GaAl3As2Sb2 (space group Cm); TM; unit-cell volume (16 atoms) 408.9 Å³; volume per atom 25.56 Å³